monoclinic Cu2GeTe2Se (space group Cc, No. 9) by DFT (r2SCAN) -> unit cell volume 605.3 Å³, number of atoms in the cell 24